Simulation summary

YSnF$_{7}$ (space group P2$_{1}$/c) / r²SCAN (remark: without LO-TO splitting) / highest optical phonon frequency at Γ: 652 cm⁻¹
Ag$_{2}$SiSe$_{3}$ (space group P2$_{1}$/c), uniaxial strain ε = -3.6% along [010] / r²SCAN (remark: without LO-TO splitting) / highest optical phonon frequency at Γ: 464 cm⁻¹
YOs$_{2}$Ge$_{2}$ (space group I4/mmm) / MACE-MPA-0 (machine-learned potential) (remark: without LO-TO splitting) / highest optical phonon frequency at Γ: 254 cm⁻¹
Sn3ZnO4 (space group Amm2), -3% biaxial strain in the (001) plane / MACE-MPA-0+D3(BJ) (machine-learned potential) (remark: without LO-TO splitting) / highest optical phonon frequency at Γ: 542 cm⁻¹
Ga$_{4}$C$_{2}$SSe (space group I$\bar{4}$) / PET-OMAD-S (machine-learned potential) (remark: without LO-TO splitting) / highest optical phonon frequency at Γ: 697 cm⁻¹
PdPtAgAl (space group I4/mmm) / SevenNet-0 (machine-learned potential) (remark: without LO-TO splitting) / highest optical phonon frequency at Γ: 362 cm⁻¹
CdSnCl$_{6}$ (space group R$\bar{3}$) / MACE-MPA-0 (machine-learned potential) (remark: without LO-TO splitting) / highest optical phonon frequency at Γ: 300 cm⁻¹
Al4As3Sb (space group P3m1) / SG4 (remark: without LO-TO splitting) / highest optical phonon frequency at Γ: 377 cm⁻¹